Simulation summary

HSEsol run on Y3SbS2 (Immm, orthorhombic) finished: volume of the conventional unit cell = 278.2 Å³, number of formula units Z = 2
GGA-PBEsol run on ZrGeSb (Pnma, orthorhombic) finished: unit cell volume (12 atoms) = 248.8 Å³
GGA-PBEsol run on ZrTaSi2 (P21/m) finished: volume of the conventional unit cell = 128.5 Å³, number of formula units Z = 2, volume per atom = 16.06 Å³
r²SCAN run on SrHgSi (P6_3/mmc, hexagonal) finished: unit cell volume (Z = 2) = 157.3 Å³
vdW-DF-cx run on MoPt2-type VPt2 (Immm, orthorhombic) finished: cell volume (6 atoms) = 85.76 Å³
GGA-PBEsol run on Ba6Bi3IBr2 (C2/m, monoclinic) finished: unit cell volume (24 atoms) = 1020 Å³
GGA-PBEsol run on RuAsSe (P2_1, monoclinic) finished: volume of the conventional unit cell = 208.0 Å³, number of formula units Z = 4
GGA-PBE run on InGa3P3Sb (Pmm2) finished: unit cell volume = 193.2 Å³, number of atoms in the cell = 8, volume per atom = 24.15 Å³
DFT-LDA run on Mg6CuGa2 (P-62m) finished: unit cell volume (9 atoms) = 168.4 Å³, volume per atom = 18.71 Å³
r²SCAN run on LuCuS2 (P3m1, trigonal) finished: volume of the conventional unit cell = 77.52 Å³, number of atoms in the cell = 4
GGA-PBEsol run on Be3Mn3Se4Te2 (P3m1, trigonal) (remark: not the ground state) finished: cell volume (12 atoms) = 251.9 Å³, volume per atom = 20.99 Å³
revTPSS run on lonsdaleite (carbon) finished: conventional cell volume (4 atoms) = 22.64 Å³
DFT-LDA run on SnO2 (tin dioxide) (P3_121, trigonal) finished: unit cell volume (9 atoms) = 130.4 Å³, volume per atom = 14.49 Å³
r²SCAN+rVV10 run on HfNbSe2Te2 (C2/m, monoclinic) finished: unit cell volume (12 atoms) = 316.1 Å³
r²SCAN run on Y13N15 (P4/mmm, tetragonal) finished: unit cell volume = 425.6 Å³, number of atoms in the cell = 28
HSE run on Cd5Se3Te2 (Imm2) finished: unit-cell volume = 628.0 Å³, number of formula units Z = 2
r²SCAN+rVV10 run on PtZr6Br15 (Im-3m) finished: volume of the conventional unit cell (44 atoms) = 1252 Å³
GGA-PBE run on γ-CuI (F-43m) (remark: doubtful) finished: cell volume = 228.0 Å³, number of formula units Z = 4
r²SCAN+rVV10 run on Na2CdCl4 (Pbam) finished: volume of the unit cell = 321.7 Å³, number of formula units Z = 2
DFT-LDA run on CsFeF6 (R-3m) finished: conventional cell volume (hexagonal axes, 24 atoms) = 361.6 Å³
GGA-PBEsol run on Sc3InN4 (I4/mmm, tetragonal) finished: unit cell volume = 184.0 Å³, number of formula units Z = 2
HSE run on CsLaO2 (P6_3/mmc, hexagonal) finished: volume of the conventional unit cell = 168.6 Å³, number of atoms in the cell = 8
GGA-PBEsol run on NaAg2PS4 (I-42m, tetragonal) finished: volume of the unit cell (16 atoms) = 347.8 Å³, volume per atom = 21.74 Å³
PBE+D3(BJ) run on AuGaSeTe (P-6m2) finished: unit-cell volume (Z = 2) = 222.3 Å³